When C2/m AlNbO4 (110) with an I4_1md NbP (101) overlayer is calculated with r2SCAN+rVV10, the shortest distance across is 2.08 Å and the interface dipole is 0.30 eV.

When tetragonal RhVO4 [I4_1md] is calculated with r2SCAN meta-GGA, the electron mass (in the ab plane) is 1.7 m_e and the electron mass (along c) is 1.9 m_e.

We ran HSE06 hybrid DFT on triclinic La4PtBr5 [P-1] and found that its sizes of the largest moments within atomic spheres (La) is 0.21 μB.

We ran HSE06 hybrid DFT on the neutral zinc vacancy (4-fold site) in monoclinic Sr2Pd2Zn3 [C2/m] (28-atom cell) and found that its density of states within about 0.4 eV of the Fermi level is 0.379 states/eV per atom.